{"formula": "CaMg8Ga4", "sg": "I4/mmm", "xc": "r2SCAN", "unscreened Drude plasma frequency ħω_p [eV]": 5.79, "smallest principal value of unscreened ħω_p [eV]": 4.73, "position of the lowest plasmon resonance [eV]": 12.14, "−ε_1/ε_2 at 633 nm": 0.96, "solar absorptance α_s (opaque) [%]": 22, "VLT (10 nm film) [%]": 18}
{"formula": "YbPt3Ga2", "sg": "P6/mmm", "xc": "r2SCAN", "unscreened Drude plasma frequency ħω_p [eV]": 4.22, "smallest principal value of unscreened ħω_p [eV]": 2.51, "position of the lowest plasmon resonance [eV]": 14.06, "−ε_1/ε_2 at 633 nm": 0.61, "solar absorptance α_s (opaque) [%]": 34}